Calculated properties

Fr₂NaBiBr₆ (space group Fm3̄m)
functional: HSEsol
total magnetic moment per formula unit: 0.00 μB

TaBN (space group Cmcm)
functional: r2SCAN
total magnetic moment per formula unit: 0.00 μB

Na₄FeO₂F₃ (space group P3m1)
functional: r2SCAN+U
total magnetic moment per formula unit: 0.00 μB

WMn (space group R3̄m)
functional: PBEsol
remark: not the ground state; doubtful
total magnetic moment per formula unit: 1.12 μB

KAcS2 (space group R-3m)
functional: r2SCAN+rVV10
total magnetic moment per formula unit: 0.00 μB

bandylite (Cu[B(OH)₄]Cl)
functional: r2SCAN
total magnetic moment per formula unit: 0.00 μB

Ba₂BiMgO₆ (space group Fm3̄m)
functional: r2SCAN
total magnetic moment per formula unit: 1.0 μB

BaMnWO6 (space group P312)
functional: PBEsol
total magnetic moment per formula unit: 3.00 μB